DFT results

Q: What does DFT-PBE give for MnCoNi4Al4 (P4mm) (remark: another spin order may be lower)?
A: The magnetic moment per formula unit is 4.54 μB.

Q: What does DFT-r2SCAN give for rutile TiO₂ (P4₂/mnm)?
A: The magnetic moment per formula unit is 0.00 μB.

Q: What does DFT-PBEsol give for HfCr3Zn2N2 (Cm) (remark: another spin order may be lower)?
A: The magnetic moment per formula unit is 2.37 μB.

Q: What does DFT-HSE06 give for MnFeAl2F10 (C2/m) (remark: another spin order may be lower)?
A: The magnetic moment per formula unit is 9.00 μB.

Q: What does DFT-HSE06 give for La₃Mg₂TaO₉ (P2₁/c)?
A: The magnetic moment per formula unit is 0.00 μB.

Task: estimate the DFT-r2SCAN result for VFeAs₂ (Pmc2₁) (remark: other calculations of this phase find no net moment).
Answer: magnetic moment per formula unit 3.01 μB

Q: What does DFT (LDA) give for CoCu₂Al₄ (R3̄m)?
A: The magnetic moment per formula unit is 0.00 μB.

Task: estimate the DFT-r2SCAN result for MgAu2CoC (P4/mmm) (remark: another spin order may be lower).
Answer: magnetic moment per formula unit 1.55 μB

Task: estimate the DFT-r2SCAN result for MoNCl₃ (P1̄).
Answer: magnetic moment per formula unit 0.00 μB

Task: estimate the OFR2 result for CaHf₂Ir₃ (P4/mmm).
Answer: magnetic moment per formula unit 0.00 μB

Q: What does DFT-HSE06 give for quartz-type BPO₄?
A: The magnetic moment per formula unit is 0.00 μB.

Q: What does DFT-r2SCAN give for PbO₂ (P4₂/nmc)?
A: The magnetic moment per formula unit is 0.00 μB.

Q: What does DFT-r2SCAN give for SmCu₂In (Fm3̄m) (remark: 4f moments left out)?
A: The magnetic moment per formula unit is 0.00 μB.

Q: What does optB86b-vdW give for InTeI (Pmmn)?
A: The magnetic moment per formula unit is 0.00 μB.

Task: estimate the DFT-r2SCAN result for Ta₆Nb₅V₃B₈C₈ (Cm).
Answer: magnetic moment per formula unit 0.00 μB

Q: What does DFT-r2SCAN give for Hf4AlC3 (P63/mmc)?
A: The magnetic moment per formula unit is 0.00 μB.

Task: estimate the r²SCAN+D3(BJ) result for Zr₂TiVS₈ (P3̄m1) (remark: another spin order may be lower).
Answer: magnetic moment per formula unit 1.01 μB

Task: estimate the PBE+U result for Ba₄MnNiO₆ (Cc) (remark: another spin order may be lower).
Answer: magnetic moment per formula unit 3.0 μB

Task: estimate the DFT-r2SCAN result for K₄Nb₃SbO₁₂ (Cm).
Answer: magnetic moment per formula unit 0.00 μB

Q: What does DFT (LDA) give for EuAgO₂ (R3̄m) (remark: another spin order may be lower)?
A: The magnetic moment per formula unit is 6.0 μB.

Task: estimate the r²SCAN+rVV10 result for cristobalite-like GeSe₂ (I4̄2d).
Answer: magnetic moment per formula unit 0.00 μB

Q: What does DFT (LDA) give for Co5Ag2Cu (P3m1) (remark: another spin order may be lower)?
A: The magnetic moment per formula unit is 7.68 μB.

Task: estimate the DFT-r2SCAN result for Co₂Pt (Pnma).
Answer: magnetic moment per formula unit 4.20 μB

Q: What does DFT-r2SCAN give for Hf₃Cu₄Sn₄ (P4̄3m)?
A: The magnetic moment per formula unit is 0.00 μB.

Q: What does DFT-HSE06 give for Rh2O3(II)-type Fe₂O₃ (remark: other calculations of this phase find no net moment)?
A: The magnetic moment per formula unit is 10.00 μB.

Q: What does DFT (LDA) give for W₂Re₂Se₅Te₃ (P3m1)?
A: The magnetic moment per formula unit is 0.01 μB.

Task: estimate the r²SCANh result for Ba₂PdSe (R3̄m).
Answer: magnetic moment per formula unit 0.00 μB

Q: What does DFT-r2SCAN give for RbU₃O₉ (P6/mmm) (remark: the magnetic order is undecided)?
A: The magnetic moment per formula unit is 1.00 μB.

Task: estimate the HISS result for HfMoSe₄ (C2/m) (remark: another spin order may be lower).
Answer: magnetic moment per formula unit 2.00 μB

Q: What does r²SCAN+rVV10 give for Li₇CBr₃ (P6/mmm)?
A: The magnetic moment per formula unit is 0.00 μB.

Q: What does r²SCAN+U give for WMoO₄ (P6̄m2)?
A: The magnetic moment per formula unit is 0.00 μB.

Q: What does DFT-r2SCAN give for alpha-Ga₄GeO₈?
A: The magnetic moment per formula unit is 0.00 μB.